{"formula": "ZnMgLa", "sg": "P-62m, no. 189", "xc": "DFT-r2SCAN", "remark": "metallic, and in good metals electrons carry most of the heat", "bulk over shear modulus": 2.08, "longitudinal sound speed [km/s]": 3.83, "transverse sound speed [km/s]": 2.07, "mean sound speed [km/s]": 2.32, "Debye temperature [K]": 235, "minimum lattice thermal conductivity [W/(m K)]": 0.52}
{"formula": "SnS", "sg": "Cmc2_1, no. 36", "case": "(1 5 0) slab, top layer Sn, then S and Sn, from the bulk band edges", "measured": "SnS (Pnma): surface electron affinity = 3.65 eV (single crystal, 300 K, XPS and IPES)", "xc": "r2SCAN+rVV10", "surface electron affinity [eV]": 3.47}